Computed values

When YPt3Ga2 [P63/mmc, No. 194] is calculated with r2SCAN, the Y 4d partial density of states at the Fermi level per eV per Y atom is 0.42, the Pt 5d partial density of states at the Fermi level per eV per Pt atom is 0.24, the Ga 4s partial density of states at the Fermi level per eV per Ga atom is 0.053 and the Ga 4p partial density of states at the Fermi level per eV per Ga atom is 0.23.
We ran r2SCAN on MgAu2 [C2/m, No. 12] and found that its Au 5d partial density of states at the Fermi level per eV per Au atom is 0.068.
We ran r2SCAN on Mg2Fe3Sb [R-3m, No. 166] and found that its Fe 3d partial density of states at the Fermi level per eV per Fe atom is 0.91, its Sb 5s partial density of states at the Fermi level per eV per Sb atom is 0.045 and its Sb 5p partial density of states at the Fermi level per eV per Sb atom is 0.16.
We ran r2SCAN on LuCu2Si2 [I4/mmm, No. 139] and found that its Lu 5d partial density of states at the Fermi level per eV per Lu atom is 0.34, its Lu 4f partial density of states at the Fermi level per eV per Lu atom is 0.002, its Cu 3d partial density of states at the Fermi level per eV per Cu atom is 0.068 and its Si 3p partial density of states at the Fermi level per eV per Si atom is 0.18.
We ran r2SCAN on ScTaAl [P4/nmm, No. 129] and found that its Sc 3d partial density of states at the Fermi level per eV per Sc atom is 0.61, its Ta 5d partial density of states at the Fermi level per eV per Ta atom is 0.56 and its Al 3p partial density of states at the Fermi level per eV per Al atom is 0.25.
When Mg6ZnIn3 [P21/m] is calculated with r2SCAN, the Zn 3d partial density of states at the Fermi level per eV per Zn atom is 0.006, the In 5s partial density of states at the Fermi level per eV per In atom is 0.11 and the In 5p partial density of states at the Fermi level per eV per In atom is 0.47.
When HfZrFe [C2/m, No. 12] is calculated with r2SCAN, the Hf 5d partial density of states at the Fermi level per eV per Hf atom is 0.75, the Zr 4d partial density of states at the Fermi level per eV per Zr atom is 0.71 and the Fe 3d partial density of states at the Fermi level per eV per Fe atom is 0.52.
We ran r2SCAN+rVV10 on Ba7BiSb2O2 [I4/mmm, No. 139] and found that its Ba 5d partial density of states at the Fermi level per eV per Ba atom is 0.58, its Bi 6s partial density of states at the Fermi level per eV per Bi atom is 0.014, its Bi 6p partial density of states at the Fermi level per eV per Bi atom is 0.062, its Sb 5s partial density of states at the Fermi level per eV per Sb atom is 0.004, its Sb 5p partial density of states at the Fermi level per eV per Sb atom is 0.066 and its O 2p partial density of states at the Fermi level per eV per O atom is 0.008.